r2SCAN run on Cr2Pt9In (P4/mmm) finished: modulus of the Cr atomic spin moment with SO coupling = 3.11 μB
LDA run on InGaY2N4 (R3m) finished: average electron effective mass = 0.16 m0
r2SCAN run on La2Pd2Pb (P4/mbm, tetragonal) finished: Fermi-level DOS including spin-orbit effects = 0.54 per eV per atom
r2SCAN run on Y2CuAu (P21/m) finished: unscreened Drude plasma energy = 3.42 eV, minimum Drude plasma frequency over polarization directions = 3.05 eV, lowest plasmon energy ħω_pl = 12.12 eV, Q_LSP (−ε′/ε″) at 633 nm = 0.76, solar absorptivity of the opaque material = 37 %, luminous transmittance of a 10 nm thick film = 41 %
PBEsol run on Cu2Sn3, (0001) thin film, ca. 13 Å thick, outermost tin exchanged for antimony finished: DOS within ~0.2 eV of E_F = 0.432 states/eV per atom
LDA run on Ta3S2 (I4/mmm) finished: wavenumber of the lowest-lying optical phonon at the Brillouin zone centre (negative if imaginary) = 75.96 cm-1
r²SCAN+rVV10 run on RbRaNbS4 (P21/m, monoclinic) finished: hull distance = 0.0 meV atom⁻¹, E_coh = 4.73 eV atom⁻¹, crystal density = 4.02 g/cc, SOC-corrected formation energy = -1.649 eV atom⁻¹
r2SCAN run on paramontroseite VO2 (Pnma), -2.4% biaxial strain in the (010) plane finished: DOS within ~0.4 eV of E_F = 0.410 states/eV per atom, spin polarisation near the Fermi level = 99.89 %, max. atomic spin moment m_s = 0.832 μB, strain-induced change in total energy = 6.893 meV atom⁻¹, average of the two in-plane principal stresses (tension taken as positive) = -4.544 GPa
SevenNet-0 (machine-learned potential) run on BaAg2SiS4 (I222, orthorhombic) (remark: without LO-TO splitting) finished: highest phonon wavenumber at q = 0 (without LO–TO splitting) = 443 cm-1
r2SCAN run on CeOsSi3 (I4mm, tetragonal) finished: reflectance at 450 nm = 50 %, reflectance at 550 nm = 50 %, reflectance at 633 nm = 52 %, reflectance at 650 nm = 54 %
WC run on CdAl2GeN4 (I-42m, tetragonal), at the lattice parameters of ZnAl2GeN4 finished: calculated lowest direct bandgap = 2.536 eV
r²SCAN+rVV10 with HSE06 band edges run on cadmium germanium arsenide (100) (I-42d)/barium stannate (100) (Pm-3m) heterojunction, coincidence cell 2 finished: hole barrier from CdGeAs2 into BaSnO3 = 2.09 eV, electron barrier from BaSnO3 into CdGeAs2 = -0.0410 eV
HSE06 run on thallium(I) metaphosphate (TlPO3) (P-421c, tetragonal) finished: calculated E_g (direct) = 4.60 eV, bandgap calculated with spin–orbit coupling (SOC) = 4.30 eV, calculated spin-orbit-corrected direct band-gap energy = 4.37 eV
r2SCAN run on Ta2Sb (P4/nmm, tetragonal) finished: modulus of rigidity = 37 GPa, elastic modulus (E) = 92 GPa
HSEsol run on ZrPtGe (P63mc), Al substituting for Ge, 1 in 12 finished: DOS within ~0.4 eV of E_F = 0.094 states/eV per atom
r²SCAN+U run on BiNiF5 (C2/c, monoclinic) finished: hull distance = 68 meV atom⁻¹, crystal density = 5.65 g/cc, SOC-corrected formation energy = -2.335 eV atom⁻¹
r²SCAN+rVV10 run on Sr2GeSe3 (C2/c) finished: density of states effective mass for electrons = 1.6 m0, effective conduction band density of states (300 K) = 5.3e+19 per cm³, energy separation to the next conduction band = 0.00 eV, effective mass of a hole (m*_h) = 1.7 m0, m*_DOS,h = 3.4 m0, valence-band effective DOS at 300 K = 1.6e+20 per cm³
r²SCAN+U run on Ag2NiFeF7 (Imma, orthorhombic) finished: ∂E_g/∂p = -37.0 meV/GPa, calculated V(dE_g/dV) = 3.13 eV, calculated direct-gap volume deformation potential a_V = 3.29 eV, log-log slope of magnetic moment versus volume = 0.05, bulk modulus B = 84.5 GPa
r2SCAN run on CaY5Rh6 (Immm, orthorhombic) finished: unscreened Drude plasma energy = 4.94 eV, minimum Drude plasma frequency over polarization directions = 4.76 eV, lowest plasmon energy ħω_pl = 10.50 eV, Q_LSP (−ε′/ε″) at 633 nm = 0.58, solar absorptivity of the opaque material = 39 %, luminous transmittance of a 10 nm thick film = 46 %
r2SCAN run on MgIr2Zn3Ge2 (P3m1, trigonal) finished: V/N = 15.8 Å³/atom
r2SCAN run on Pd2InSb (P-6m2, hexagonal) finished: Fermi-level DOS including spin-orbit effects = 0.47 per eV per atom
r2SCAN run on PrAsO4 (I41/a) finished: maximum phonon frequency = 889 cm-1, highest long-wavelength LO phonon frequency ω_LO = 889 cm-1, mean vibrational frequency = 385 cm-1, Debye temperature from the first moment of the phonon density of states = 739 K, maximum phonon gap = 242 cm-1, ZPVE = 71.6 meV atom⁻¹
r²SCAN+U run on FeCmO3 (Pnma, orthorhombic) finished: modulus of the Fe atomic spin moment with SO coupling = 3.93 μB, absolute local spin moment on curium including SOC = 6.19 μB
PET-OMat-S (machine-learned potential) run on Pt3Sn2S2 (R-3m, rhombohedral) (remark: doubtful: the cell is unstable against strain in DFT) finished: G_VRH = 12.95 GPa, Young's modulus (Voigt–Reuss–Hill average) = 36.66 GPa, C11 = 74.89 GPa, C12 = 70.23 GPa, C13 = 59.57 GPa, C33 = 143.0 GPa
MACE-MPA-0 (machine-learned potential) run on theta-MnN (I4/mmm), +2.4% biaxial strain in the (001) plane finished: largest normal-mode wavenumber at the simulation cell's Brillouin-zone center = 376.1 cm-1, strain-induced change in total energy = 6.612 meV atom⁻¹, average of the two in-plane principal stresses (tension taken as positive) = 4.949 GPa
r2SCAN run on Ba2CuAu6Bi (C2/m, monoclinic) finished: Ba-5d N(E_F) per eV per Ba atom = 0.40, Cu-3d N(E_F) per eV per Cu atom = 0.11, Au-5d N(E_F) per eV per Au atom = 0.059, Bi-6s N(E_F) per eV per Bi atom = 0.035, Bi-6p N(E_F) per eV per Bi atom = 0.59
r2SCAN run on RuPtCoAl3 (P4mm, tetragonal) finished: DOS within ~0.2 eV of E_F = 0.286 states/eV per atom, spin polarisation near the Fermi level = 4.72 %, max. atomic spin moment m_s = 0.644 μB
r2SCAN run on Hf3GeCN (P-3m1) finished: Hf–C nearest-neighbor distance = 2.23 angstrom, Hf–N nearest-neighbor distance = 2.27 angstrom, Hf–Ge nearest-neighbor distance = 2.82 angstrom
AM05 run on AuAg (Pmma, orthorhombic) finished: ΔE_f = -0.05 eV atom⁻¹ [experiment: Ag0.5Au0.5 (alloy, Fm-3m): formation enthalpy = -0.0412 eV/atom (solid solution)]
r2SCAN run on tungsten contact on aluminum nitride (000-1) finished: interfacial energy γ = 3.38 J/m^2
r²SCAN with HSE06 band edges run on CaMg(AsO4)F (C2/c, monoclinic), As vacancy finished: (3-/4-) thermodynamic transition level above the valence band edge = 5.19 eV, (3-/4-) thermodynamic transition level below the conduction band edge = 1.12 eV, (4-/5-) thermodynamic transition level above the valence band edge = 5.64 eV, (4-/5-) thermodynamic transition level below the conduction band edge = 0.68 eV
r²SCAN with HSE06 band edges run on Cu2MgSiSe2S2 (Fmm2, orthorhombic), S vacancy finished: spectral width of the emission at T = 300 K (e⁻ capture, initial q = +2) = 0.30 eV